{"compound": "pyrochlore yttrium digermanate", "system": "vacant O site, 48f lattice site located at 0.42, 0.12, 0.12", "method": "DD-RSH-CAM", "remark": "further charges may be stable", "(0/2+) defect level above the top of the valence band [eV]": 4.59, "(0/2+) defect level below the bottom of the conduction band [eV]": 1.97, "(2-/0) defect level above the top of the valence band [eV]": 5.92, "(2-/0) defect level below the bottom of the conduction band [eV]": 0.64}
{"compound": "MgSiAsP", "space_group": "I2_12_12_1, No. 24", "system": "vacant As site", "method": "r2SCAN with HSE06 band edges", "(2+/3+) defect level above the top of the valence band [eV]": 0.12, "(2+/3+) defect level below the bottom of the conduction band [eV]": 1.77, "(1+/2+) defect level above the top of the valence band [eV]": 0.15, "(1+/2+) defect level below the bottom of the conduction band [eV]": 1.74, "(0/1+) defect level above the top of the valence band [eV]": 0.88, "(0/1+) defect level below the bottom of the conduction band [eV]": 1.01}
{"compound": "Be2TeS", "space_group": "I-42d", "system": "Li on Be's site", "method": "HSE06", "remark": "further charges may be stable", "(1-/0) defect level above the top of the valence band [eV]": 0.47, "(1-/0) defect level below the bottom of the conduction band [eV]": 2.52}
{"compound": "barium zinc oxide (BaZnO2)", "space_group": "P3_121, No. 152", "system": "vacant Ba site", "method": "HSE06", "(2-/1-) defect level above the top of the valence band [eV]": 0.64, "(2-/1-) defect level below the bottom of the conduction band [eV]": 3.30}
{"compound": "stannite CZGeSe", "system": "substitutional F impurity at the Se site", "method": "r2SCAN with HSE06 band edges", "(1-/1+) defect level above the top of the valence band [eV]": 0.47, "(1-/1+) defect level below the bottom of the conduction band [eV]": 0.33}
{"compound": "anorpiment (arsenious sulfide)", "system": "substitutional Sn impurity at the As site, crystallographic site 2i, (x, y, z) = (0.06, 0.14, 0.33)", "method": "r2SCAN+rVV10 with HSE06 band edges", "(1-/0) defect level above the top of the valence band [eV]": 0.87, "(1-/0) defect level below the bottom of the conduction band [eV]": 1.76}
{"compound": "wurtzite GaN", "space_group": "P63mc", "system": "Ge on Ga's site", "measured": "GaN (P63mc): defect level below the conduction band = 30 meV (for Ge, donor, Ga site, optical studies)", "method": "r2SCAN with HSE06 band edges", "remark": "further charges may be stable", "(0/1+) defect level above the top of the valence band [eV]": 3.17, "(0/1+) defect level below the bottom of the conduction band [eV]": 0.03}
{"compound": "chalcopyrite cadmium tin diphosphide", "space_group": "I-42d, No. 122", "system": "vacant P site", "method": "HSE06", "(0/1+) defect level above the top of the valence band [eV]": 0.60, "(0/1+) defect level below the bottom of the conduction band [eV]": 0.60, "(1-/0) defect level above the top of the valence band [eV]": 0.87, "(1-/0) defect level below the bottom of the conduction band [eV]": 0.33}
{"compound": "La3Au3Bi4", "space_group": "I-43d, No. 220", "system": "substitutional Te impurity at the Bi site", "method": "r2SCAN+rVV10 with HSE06 band edges", "(0/1+) defect level above the top of the valence band [eV]": 0.77, "(0/1+) defect level below the bottom of the conduction band [eV]": 0.00}
{"compound": "BiGa2S4", "space_group": "P4/nnc, No. 126", "system": "vacant S site", "method": "DD-RSH-CAM", "(0/2+) defect level above the top of the valence band [eV]": 1.69, "(0/2+) defect level below the bottom of the conduction band [eV]": 1.97, "(2-/0) defect level above the top of the valence band [eV]": 2.60, "(2-/0) defect level below the bottom of the conduction band [eV]": 1.07}
{"compound": "InGaZnO4 glass", "system": "C in an interstitial position, avg. over sites", "method": "HSE06", "remark": "this method failed its lab check; a learned potential made the glass; only 1 of 6 sites gave a value; it probably ionises further", "(2+/3+) defect level above the top of the valence band [eV]": 2.65, "(2+/3+) defect level below the bottom of the conduction band [eV]": 0.13}
{"compound": "C22H24N4O4Zn", "space_group": "P-1, No. 2", "system": "vacant H site, crystallographic site 2i, (x, y, z) = (0.35, 0.5, 0.93)", "method": "DD-RSH-CAM", "(0/1+) defect level above the top of the valence band [eV]": 3.26, "(0/1+) defect level below the bottom of the conduction band [eV]": 1.30, "(1-/0) defect level above the top of the valence band [eV]": 3.66, "(1-/0) defect level below the bottom of the conduction band [eV]": 0.90}